DFT results

formula & space group & system & theory & result \\
\hline
rhombohedral AgTaO$_3$ & R3c & calculated at 300 K & DFT-r2SCAN & median speed of heat-carrying phonons 2.9 km/s \\
hexagonal CrMoS$_4$ & P$\bar{6}$m2 & calculated at 600 K & r2SCAN+rVV10 & median velocity of phonons carrying heat along the best-conducting direction 3.3 km/s; τ$_{median}$ of heat carriers along the axis of largest κ 11 ps \\
berthierite (FeSb2S4) & Pnma & at 300 K & DFT-r2SCAN & median heat-carrier speed in the least thermally conductive direction 1.4 km/s; median lifetime of phonons carrying heat along the worst-conducting direction 28 ps \\
NaNbSe2 & P63/mmc & at 600 K & DFT-r2SCAN & median heat-carrier speed in the least thermally conductive direction 1.2 km/s; median lifetime of phonons carrying heat along the worst-conducting direction 3.5 ps \\
monoclinic PdSiS$_3$ & C2/m & calculated at 600 K & r2SCAN+rVV10 & median velocity of phonons carrying heat along the best-conducting direction 3.1 km/s; τ$_{median}$ of heat carriers along the axis of largest κ 7.7 ps \\
LaAsO3 & P21/c & at 300 K & DFT-r2SCAN & median velocity of phonons carrying heat along the best-conducting direction 2.3 km/s; τ$_{median}$ of heat carriers along the axis of largest κ 13 ps \\
tetragonal Ba$_3$Sc$_2$O$_5$Se & P4/mmm & calculated at 600 K & DFT-r2SCAN & median velocity of phonons carrying heat along the best-conducting direction 2.1 km/s; τ$_{median}$ of heat carriers along the axis of largest κ 1.9 ps \\
K2Sc2SnS6 & C2/m & at 600 K & r2SCAN+rVV10 & median heat-carrier speed in the least thermally conductive direction 1.7 km/s; median lifetime of phonons carrying heat along the worst-conducting direction 4.5 ps \\
rhombohedral Bi$_2$TeS$_2$ & R3m & calculated at 300 K & r2SCAN+rVV10 & median heat-carrier speed in the least thermally conductive direction 1.4 km/s; median lifetime of phonons carrying heat along the worst-conducting direction 120 ps \\
cubic Sr$_2$RuH$_6$ & Fm$\bar{3}$m & calculated at 300 K & DFT-r2SCAN & median speed of heat-carrying phonons 2.6 km/s \\
corkite (PbFe$_3$(PO$_4$)(SO$_4$)(OH)$_6$) & - & calculated at 300 K & r2SCAN+U & median speed of heat-carrying phonons 2.0 km/s \\
tetragonal NaMnAs & P4/nmm & calculated at 300 K & DFT-r2SCAN & median heat-carrier speed in the least thermally conductive direction 1.5 km/s; median lifetime of phonons carrying heat along the worst-conducting direction 11 ps \\
CaB2O4 & Pbcn & at 300 K & DFT-r2SCAN & median velocity of phonons carrying heat along the best-conducting direction 4.9 km/s \\
rhombohedral AcHICl & R3m & calculated at 300 K & r2SCAN+rVV10 & median heat-carrier speed in the least thermally conductive direction 1.1 km/s; median lifetime of phonons carrying heat along the worst-conducting direction 72 ps \\
hexagonal Cs$_2$Mo$_3$O$_9$(SeO$_3$) & P6$_3$ & calculated at 600 K & DFT-r2SCAN & median heat-carrier speed in the least thermally conductive direction 1.6 km/s; median lifetime of phonons carrying heat along the worst-conducting direction 4.4 ps \\
hexagonal In$_2$(HPO$_3$)$_3$ & P6$_3$/m & calculated at 300 K & DFT-r2SCAN & median heat-carrier speed in the least thermally conductive direction 1.3 km/s \\
orthorhombic SrAl$_4$O$_7$ & Pmn2$_1$ & calculated at 300 K & DFT-r2SCAN & median velocity of phonons carrying heat along the best-conducting direction 1.9 km/s; τ$_{median}$ of heat carriers along the axis of largest κ 1.2 ps \\
orthorhombic Sr$_2$Fe$_3$O$_3$Se$_2$ & Pbam & calculated at 300 K & DFT-r2SCAN & median heat-carrier speed in the least thermally conductive direction 1.9 km/s; median lifetime of phonons carrying heat along the worst-conducting direction 5.1 ps \\